Task: estimate the r2SCAN result for Sc2VFe5B2 in No. 127.
Answer: worst-axis resistivity scaling figure of merit ρ0 × λ 78.4 ×10⁻¹⁶ Ω m²